Simulation summary

Compound & Symmetry & Functional & Cell volume V [Å³] & Number of atoms in the cell \\
\hline
Ca2In3Sn & Cm & PET-OMAD-S (machine-learned potential) & 320.1 & 12 \\